With OFR2, we obtain for L12 TaCo3 (Pm-3m) a total spin moment of 0.00 μB per formula unit.

Calculations on AgNiCrF6 (F-43m) with GGA-PBE yield a total spin moment of 5.00 μB per formula unit.